First-principles data

With DFT (PBEsol), we obtain for IrAgCu2Al4 (Cmm2) an elastic Debye temperature of 357.9 K.

With SCAN, we obtain for Fe13Ga3 (Amm2) a magnetic moment of 2.10 μB per atom.

Calculations on MgCu5 (Cmmm) with MACE-MPA-0 (machine-learned potential) yield a bulk modulus of 107 GPa.

With DFT (r2SCAN), we obtain for CaBe2Ge2-type LaPt2Ge2 a unscreened plasma energy of free electrons of 4.49 eV, a least unscreened plasma energy over polarisations of 2.21 eV, a lowest plasmon of 13.55 eV, a plasmonic quality −ε1/ε2 at 633 nm of 0.26, a sunlight absorbed by an opaque piece of 43 % and a daylight through a 10 nm film of 39 %.

With DFT (r2SCAN), we obtain for ScAg2In (P63/mmc) a states at the Fermi level per eV per atom of its element (Sc 3d) of 1.38, a states at the Fermi level per eV per atom of its element (Ag 4d) of 0.071, a states at the Fermi level per eV per atom of its element (In 5s) of 0.022 and a states at the Fermi level per eV per atom of its element (In 5p) of 0.55.

With DFT (r2SCAN), we obtain for Li2Y2MgZr3N7 (R3m) a formation energy of -1.63 eV per atom.

Calculations on Ca2Rh3IrGa4 (P-4m2) with DFT (r2SCAN) yield a shear modulus of 32.7 GPa, a Young's modulus of 89.8 GPa, a Poisson ratio of 0.37, a density of 7.89 g/cm³, a hydrostatic bulk modulus of 118 GPa and a universal anisotropy index of 0.17.

With SevenNet-0+D3(BJ) (machine-learned potential), we obtain for Cs2Cd2SSe2 (C2/m) (+2% biaxial strain in the (100) plane) a lowest optical phonon at the zone centre (negative if imaginary) of 33.49 cm⁻¹.

Calculations on LaRuOsSi2(001) surface (I-4m2) with DFT (PBEsol) yield a surface energy of 1.50 J/m².

With DFT (r2SCAN), we obtain for CuScZrS4 (Imma) a formation energy of -1.65 eV per atom.

With DFT (r2SCAN), we obtain for InRhTiO5 (Cc) a calculated least direct gap of 1.66 eV.

With DFT (r2SCAN), we obtain for TaMo8 (I4/mmm) (under 1.5 GPa) a density of states within about 0.2 eV of the Fermi level of 0.482 states/eV per atom.

Calculations on YPdPt4 (P-6m2) with DFT (r2SCAN) yield a density of 15 g/cm³.

Calculations on a Co(Cu) center (12-fold site) in Hf3Cu4Si2 (P-62m) (1-in-12 replacement) with vdW-DF2 (remark: doubtful: it includes the strain energy of another functional's geometry) yield a substitution energy of -0.33 eV.

With r2SCAN+rVV10, we obtain for the cubic LuMg(100)/fcc Cu(100) interface, fit 2 a work of separation of 2.97 J/m², a shortest distance across of 2.55 Å and a contact potential of -1.35 eV.

With r2SCAN with spin–orbit coupling, we obtain for Ti5VSb2 (P-4m2) an orbital moments (spins along c, V) of -0.016 μB and an orbital moments (spins along a, V) of -0.021 μB.

Calculations on Ti on Zr's site next to Y on Zr's site in monoclinic ZrO2 (P21/c) with hybrid DFT (HSE06) (remark: the host may rearrange around Ti_Zr–Y_Zr(+1); shallow levels aren't counted) yield a highest stable charge of 1 e.

Calculations on a V(Y) center in Y4Si2O7S3 (I41/amd) (16h site at (0, 0.01, 0.34), under the most favorable growth conditions for the defect) with r2SCAN with HSE06 band edges (remark: further charges may be stable) yield a formation energy with Fermi level in mid gap of 0.13 eV.

With HSE06 with spin–orbit coupling, we obtain for positive charge carriers (holes) in InSiTe3 (P-31m) a highest power factor over relaxation time (with a coefficient of at least 100 microvolt per K, 300 K) of 8.1 ×10¹⁰ W/(m K² s).

Calculations on Y6Ge3SeS2 (C2/m) with DFT (r2SCAN) yield an elastic constant (C46) of -11.0 GPa.

With DFT (r2SCAN), we obtain for LaMoN3 (R3c) (300 K) a cubic forces at classical thermal displacements percent of harmonic of 14, a four phonon percent of heat carrying phonons scattering of 5 and a tunnelling percent of conductivity of 9.

With DFT (r2SCAN), we obtain for Bi2OS2 (Cmc21) (remark: signs depend on the cell's orientation) a piezoelectric strain coefficient (d15) of -38.2 pC/N, a piezoelectric strain coefficient (d24) of 26.2 pC/N, a piezoelectric strain coefficient (d31) of -4.8 pC/N, a piezoelectric strain coefficient (d32) of 35.5 pC/N and a piezoelectric strain coefficient (d33) of -51.8 pC/N.

Calculations on Ba2Mo15Se19 (R-3c) with hybrid DFT (HSE06) yield a calculated band gap of 0.00 eV. Experimentally, it has a band gap of 0 eV (rhombohedral In2Mo15Se19 type, a metal, no gap).

With DFT (r2SCAN), we obtain for La2Ag5Al3 (P-4m2) a field gradient Vzz (La) of 4.13 ×10²¹ V/m², a field gradient's asymmetry (La) of 0.02, a quadrupole coupling size (La) of 20.6 MHz and a highest NQR line (La) of 4.41 MHz.